Computed values

## columbite-type NiV2O6 (space group Pbcn), (110) surface, ending in VO over O
r2SCAN+U results
E − E$_{VBM}$ of occupied surface states: 0.40 eV
tensile surface stress τ averaged over in-plane directions: -1.7 N/m

## orthorhombic Ag$_4$PdNi (space group Pmmm)
SevenNet-0 (machine-learned potential) results
softest optical mode frequency at q = 0 (negative if unstable): 39.54 1/cm

## SbAsSe3 (space group Pnma), Sn on Sb's site, in the growth that favours it most
r2SCAN+rVV10 with HSE06 band edges results
remark: further charges may be stable
formation energy at the VBM for charge state 0: 0.76 eV
formation energy at the VBM for charge state -1: 0.76 eV

## hexagonal PdBaO$_3$ (space group P6$_3$mc)
HSE06 results
electronic dielectric constant: 5.03
RI: 2.24
birefringence: 0.705
sub-gap reflectivity R: 0.147
electronic polarizability: 10.3 Å³ per formula unit

## orthorhombic Bi$_3$CsSe$_5$ (space group Pnma), structure relaxed with r2SCAN+rVV10
G0W0@r2SCAN, plus r2SCAN's shift by spin-orbit coupling results
calculated smallest direct band-gap energy E$_g$,dir: 1.21 eV

## 2H-tin disulfide, [0001]–[11$\bar{2}$0] shear strain: +2.25%
rev-vdW-DF2 results
softest optical mode frequency at q = 0 (negative if unstable): 192.0 1/cm

## cubic InNbRu$_2$ (space group Fm$\bar{3}$m)
r2SCAN results
shear modulus G: 111 GPa
Young's modulus of elasticity: 288 GPa
Poisson ratio: 0.29
crystal density: 10.7 g/cm³
bulk modulus of elasticity: 230 GPa
elastic anisotropy (universal index): 0.01

## hexagonal Ti$_2$CSe (space group P6$_3$/mmc)
r2SCAN results
Drude plasma frequency: 2.71 eV
RMS Fermi velocity: 3.65 ×10⁵ m/s
λ × ρ$_0$: 28.9 ×10⁻¹⁶ Ω m²
minimum plasma frequency: 2.57 eV
maximum plasma frequency: 2.77 eV
product of bulk resistivity and mean free path (ρ$_{0λ}$) along the optimal axis: 26.6 ×10⁻¹⁶ Ω m²